DFT results

crystal  space group  system  theory  remark  surface energy [J/m²]  expt.
RbMnVBr₆(112̄0) surface  No. 149  slab thickness = 6.7 Å  r2SCAN meta-GGA  doubtful: the reference from which the result counts may be unsound  0.09  -
Sc₂Zr₃S₅(202̄3) surface  No. 187  -  r²SCAN+rVV10  -  1.65  -
LiBa₂C₃F(111) surface  No. 127  -  r2SCAN meta-GGA  may be polar  1.02  -
Zr₂ZnIn₃(010) surface  No. 65  -  r2SCAN meta-GGA  -  1.19  -
NbPdSi(110) surface  No. 62  slab thickness = 9.7 Å  HISS  doubtful: it includes the strain energy of another functional's geometry  2.51  -
TiO2  Pbca  (410) surface  r2SCAN meta-GGA  -  1.18  TiO2 (rutile, P42/mnm): mean surface energy 2.2 J/m² (anhydrous surface)
LaTe2  P4/nmm  (100) surface, ending in half a plane of LaTe2 over LaTe2  r²SCAN+rVV10  -  0.74  -
trirutile Fe₂TeO₆(001) surface  -  outermost layer FeO₂, subsurface TeO₂  r²SCAN+U  -  1.54  -
SrGaAlSe₄(101) surface  No. 125  slab thickness = 7.2 Å  DFT (PBEsol)  -  0.63  -
TlInF₃(100) surface  No. 139  slab thickness = 8.6 Å  DFT-LDA  doubtful: it includes the strain energy of another functional's geometry  0.37  -
Pd₂AgSb(110) surface  No. 225  slab thickness = 4.6 Å  AM05  doubtful: it includes the strain energy of another functional's geometry  0.98  -
AgGeSbS₃(001) surface  No. 14  -  r2SCAN meta-GGA  -  0.22  -